First-principles data

r2SCAN with HSE06 band edges predicts that O-site F (F_O) in Si2ON2 [#36] (remark: further charges may be stable) has a transition level above valence band (+1/-1) of 3.90 eV and a transition level below conduction band (+1/-1) of 2.71 eV.
PBE0 predicts that Sn on In's site next to a vacancy of In in InGaZnO4 [P2/m] (an ordered alloy) (remark: the host may rearrange around Sn_In–v_In(+1)) has a transition level above valence band (+1/-1) of 1.38 eV.
HSE06 gives Mg on La's site in LaCuOS [P4/nmm] a transition level above valence band (0/-1) of 0.04 eV and a transition level below conduction band (0/-1) of 2.85 eV.
HSE06 gives Ta on Li's site in β-Li3TaO4 [C2/c] (site 8f at 0.04 0.1 0.13) a transition level above valence band (0/-1) of 5.13 eV, a transition level below conduction band (0/-1) of 1.08 eV, a transition level above valence band (-1/-3) of 5.57 eV, a transition level below conduction band (-1/-3) of 0.64 eV, a transition level above valence band (-3/-4) of 6.01 eV and a transition level below conduction band (-3/-4) of 0.20 eV.
HSE06 gives an interstitial H atom (H_i) in β-V2O5 (remark: further charges may be stable) a transition level above valence band (+1/0) of 2.41 eV and a transition level below conduction band (+1/0) of 0.48 eV.
r²SCAN predicts that Hf-site Ce (Ce_Hf) in a-Al0.25Hf0.125O0.625 (average over sites) (remark: the same calculation in HSE06 failed its lab check; a learned potential made the glass) has a transition level above valence band (+1/0) of -0.07 eV and a transition level above valence band (0/-1) of 2.72 eV.
r2SCAN with HSE06 band edges predicts that Sc-site Hf (Hf_Sc) in Sc2(SeO3)3 [#176] has a transition level above valence band (+1/-1) of 4.02 eV and a transition level below conduction band (+1/-1) of 1.69 eV.
r²SCAN predicts that a complex of Zr-site Al and an O vacancy defect (Al_Zr–v_O) in ordered Hf0.5Zr0.5O2 [#7] (alloy in an ordered configuration) has a transition level above valence band (+2/+1) of 0.14 eV, a transition level above valence band (+1/0) of 3.21 eV, a transition level above valence band (0/-1) of 3.61 eV and a transition level above valence band (-1/-3) of 4.74 eV.